Computed values

Sr₂MnTiO₅ (Ima2) / r²SCAN+U and HSE06 / electronic permittivity 4.31 / ionic permittivity 33.3 / refractive index 2.08 / birefringence 0.065 / reflectance below the gap 0.122 / electronic polarisability 15.5 Å³ per formula unit
CuPtS2 (Pmna) / DFT (r2SCAN) / interband ε2 (0.5 eV) 5.4 / interband ε2 (0.75 eV) 3.7 / interband ε2 (1 eV) 1.6 / interband ε2 (1.25 eV) 3.6 / interband ε2 (1.5 eV) 5.8 / interband ε2 (2 eV) 8.7
Fm-3m MgO(100) on P63/mmc Ti(10-10) / r²SCAN+rVV10 (remark: an idealized interface; this method failed its lab check) / inverse interface capacitance with frozen ions -0.7 m²/F / added equivalent oxide thickness with frozen ions -0.2 Å
CsAgTe₃ (C2/c), (1 1 -2) surface plane / r²SCAN+rVV10 / surface energy 0.34 J/m²
Cu5In (P-62m) / DFT (r2SCAN) / shear modulus 37 GPa / Young's modulus 101 GPa
YIrGa (Pnma) / DFT (r2SCAN) / nearest neighbours (Ir–Ga) 2.56 Å / nearest neighbours (Y–Ir) 2.95 Å
Ca₂ZnGe₃ (Pmm2) / DFT (r2SCAN) / unscreened plasma energy of free electrons 4.15 eV / least unscreened plasma energy over polarisations 2.93 eV / lowest plasmon 13.57 eV / sunlight absorbed by an opaque piece 51 % / daylight through a 10 nm film 28 % / width of hyperbolic range 0.00 eV
YZnAl (C2/m) / DFT (r2SCAN) / field gradient Vzz (Al) 1.77 ×10²¹ V/m² / field gradient's asymmetry (Al) 0.13 / quadrupole coupling size (Al) 6.29 MHz / highest NQR line (Al) 1.88 MHz
CuCd₂GaSe₄ (I-4) / hybrid DFT (HSE06) / lowest optical phonon at the zone centre (negative if imaginary) 51.75 cm⁻¹
ordered K₁.₅Na₀.₅O (P-4m2) / MGGAC / mean electron mass 0.42 electron masses
U₄RhGa₁₂ (Im-3m) / DFT (r2SCAN) / sizes of spin moments (with spin-orbit coupling, U) 2.15 μB
Lu₄N₂S₂Se (C2/m) / PET-OMat-S (machine-learned potential) (remark: without LO-TO splitting) / top optical phonon 675 cm⁻¹
P-3m1 PtS2(0001) on P21/c SrBiO3(011) / r²SCAN+rVV10 / work of separation 0.33 J/m² / shortest distance across 3.10 Å / interface dipole 1.21 eV
Sr₂Nb₂O₇ (P-1) / DFT (r2SCAN) / free path beyond which half of the heat is carried at 300 K by the Boltzmann equation in r2SCAN 11.8 nm / share of the heat-carrying phonons' scattering that is by four-phonon collisions at 300 K by the Boltzmann equation in r2SCAN 10.3 %
ScTiAuGa (P4mm) / hybrid DFT (HSE06) / calculated band gap 0.00 eV
Nb3Mn3ZnSi2 (P-6) / DFT (r2SCAN) / bulk modulus 154 GPa
Y2RhIrSi2 (Pmc21) / DFT (r2SCAN) / mean Bader charge (Y) 1.69 e / mean Bader charge (Rh) -1.26 e / mean Bader charge (Ir) -1.82 e / mean Bader charge (Si) -0.15 e
CI₄ (Cmc2₁) / HSE06+D3 / calculated band gap 2.61 eV
γ-Cu₃SbS₃ / r²SCAN + spin-orbit coupling (remark: The undoped crystal's own electrons and holes change the coefficient by 10 μV/K or more up to 10¹⁸ per cm³ at 900 K, and the second set's often at heavier doping and lower temperature too. Those values hang on the gap, and on giving electrons and holes the same relaxation time. r2SCAN usually makes a gap too narrow. HSE06 gives these bands a gap of 1.93 eV) / undoped conductivity over relaxation time (a, 600 K) 0.00013 ×10¹⁸ per Ω m s / undoped conductivity over relaxation time (a, 900 K) 0.010 ×10¹⁸ per Ω m s / undoped conductivity over relaxation time (b, 600 K) 6.2e-05 ×10¹⁸ per Ω m s / undoped conductivity over relaxation time (b, 900 K) 0.0050 ×10¹⁸ per Ω m s / undoped conductivity over relaxation time (c, 600 K) 0.00013 ×10¹⁸ per Ω m s / undoped conductivity over relaxation time (c, 900 K) 0.010 ×10¹⁸ per Ω m s
Cs3HgMn2Br9 (R3m) / r²SCAN+U+rVV10 / Curie Weiss temperature -63 K
BaSnAsO (P6₃mc) / r²SCAN+rVV10 / nearest neighbours (Sn–O) 2.02 Å / nearest neighbours (Sn–As) 2.71 Å / nearest neighbours (Ba–O) 2.72 Å
BiMgO2F (P4mm) / DFT (r2SCAN) (remark: signs depend on the cell's orientation) / ions' part of the Pockels coefficient (r33) 1.33 pm/V / ions' part of the Pockels coefficient (r51) 2.60 pm/V / ions' part of the Pockels coefficient (r13) 0.91 pm/V
LaIr₂Al₂ (P4/nmm) / DFT (r2SCAN) / volume 18.9 Å³ per atom
gruzdevite (Cu₆Hg₃Sb₄S₁₂) / hybrid DFT (HSE06) / calculated band gap 1.11 eV